Computed values

crystal & space group & method & result \\
\hline
MnRu$_5$ & P$\bar{6}$2m & DFT (r2SCAN) & volume of the conventional unit cell 80.40 Å³; number of formula units Z 1 \\
Zr$_3$AlC$_2$ MAX phase & - & DFT (PBE) & volume of the conventional unit cell (Z = 2) 191.6 Å³ \\
Pd$_2$Pt$_6$Al & P4$_2$/mnm & DFT (r2SCAN) & volume of the conventional unit cell 268.4 Å³; number of formula units Z 2; volume per atom 14.91 Å³ \\
Ni$_8$IrAl$_8$Si$_2$ & R3m & DFT (r2SCAN) & volume of the conventional unit cell (hexagonal axes) 698.8 Å³; number of formula units Z 3; volume per atom 12.26 Å³ \\
GaAlNAs & Pmn2$_1$ & DFT (PBEsol) & volume of the conventional unit cell (8 atoms) 123.9 Å³ \\
NaPd$_4$Zn$_8$ & I4/mmm & DFT (r2SCAN) & volume of the conventional unit cell (Z = 2) 409.2 Å³; volume per atom 15.74 Å³ \\
GaAlPAs & R3m & DFT (r2SCAN) & volume of the conventional unit cell (hexagonal axes, 12 atoms) 258.7 Å³ \\
Hg$_3$ZnSeTe$_3$ & Cm & DFT (r2SCAN) & volume of the conventional unit cell (16 atoms) 514.0 Å³ \\
NbCr$_2$Si$_6$ & C222 & PET-MAD-S 1.6 (machine-learned potential) & volume of the conventional unit cell (18 atoms) 227.8 Å³ \\
YPS & Pnma & PBE0 & volume of the conventional unit cell (12 atoms) 232.0 Å³ \\
Pb$_3$Si$_5$ & I$\bar{4}$2m & DFT (PBEsol) & volume of the conventional unit cell 426.9 Å³; number of formula units Z 2; volume per atom 26.68 Å³ \\
La$_2$OsRhSi$_4$ & Pm & DFT (PBEsol) & volume of the conventional unit cell (8 atoms) 148.7 Å³ \\
Ba$_{24}$Mo$_7$PoO$_{48}$ & P$\bar{1}$ & r2SCANh & volume of the conventional unit cell (80 atoms) 1354 Å³ \\
Sn$_2$Co & I4/mcm & DFT (PBE) & volume of the conventional unit cell (12 atoms) 223.0 Å³; volume per atom 18.58 Å³ \\
SrCaTi2O6 & I4mm & DFT (PBEsol) & volume of the conventional unit cell 235.2 Å³; number of atoms in the cell 20; volume per atom 11.76 Å³ \\
KSn2Se2S2 & P1 & DFT (r2SCAN) & volume of the conventional unit cell 444.1 Å³; number of formula units Z 2 \\